* WTaPd4 in P4/mmm: PBEsol+DMFT electronic heat capacity coefficient γ 10.506 mJ/(mol K²)
* HgIn4As4Se in R3m: r2SCAN+rVV10 energy above hull 10 meV/atom, cohesive energy 2.97 eV/atom, states at Fermi level 0.001 per eV per atom, unenhanced Sommerfeld coefficient 0.03 mJ/(mol K²), density 6.09 g/cm³, formation energy with spin-orbit coupling -0.348 eV/atom
* Zr5Pb3Sn in P6_3/mcm: r²SCAN energy above hull 0.0 meV/atom, cohesive energy 4.92 eV/atom, states at Fermi level 0.49 per eV per atom, unenhanced Sommerfeld coefficient 10.44 mJ/(mol K²), density 9.57 g/cm³, formation energy with spin-orbit coupling -0.467 eV/atom
* Ta3Ru in P4/mmm: GGA-PBEsol lowest optical phonon at the zone centre (negative if imaginary) 117.1 cm⁻¹, mean linear thermal expansion coefficient at 300 K 5.661 10⁻⁶/K, mean Grüneisen parameter at 300 K 1.707, heat capacity at constant pressure at 300 K 97.60 J/(mol K), entropy at 298.15 K 139.40 J/(mol K)
* SrCaS2 in R-3m: PET-OMAD-S (machine-learned potential) lowest optical phonon at the zone centre (negative if imaginary) 129.2 cm⁻¹, mean linear thermal expansion coefficient at 300 K 12.23 10⁻⁶/K, thermal expansion coefficient across the c axis at 300 K 12.18 10⁻⁶/K, thermal expansion coefficient along the c axis at 300 K 12.33 10⁻⁶/K, mean Grüneisen parameter at 300 K 1.283, heat capacity at constant pressure at 300 K 94.92 J/(mol K)
* amorphous Ti85Bi15 oxide: r2SCAN+rVV10 (remark: a learned potential made the glass) vibrational entropy at 300 K 2.25 k_B per atom, zero-point energy 71.1 meV/atom
* CoZnSn in Pnma: r²SCAN energy above hull 81 meV/atom, cohesive energy 3.11 eV/atom, states at Fermi level 0.55 per eV per atom, unenhanced Sommerfeld coefficient 3.87 mJ/(mol K²), density 8.04 g/cm³, formation energy with spin-orbit coupling 0.043 eV/atom
* amorphous Cu20Nb30Ni20Ti15Zr15: r²SCAN (remark: a learned potential made the glass) vibrational entropy at 300 K 4.15 k_B per atom, zero-point energy 30.1 meV/atom